Compound & Symmetry & Case & Theory & Remark & Result \\
\hline
rock-salt NaCl & - & lattice parameters set to AgCl values & DFT (PBEsol) & - & nearest-neighbor distance averaged over all atoms 2.725 Å; mean distance d$_{avg}$ of the 6 nearest atoms from the Na site 2.725 Å \\
ordered Ge$_{0.5}$Si$_{0.5}$O$_2$ & #1 & C2 ordering, 25% unlike pairs & DFT (PBE) & doubtful & nearest-neighbor distance averaged over all atoms 1.694 Å \\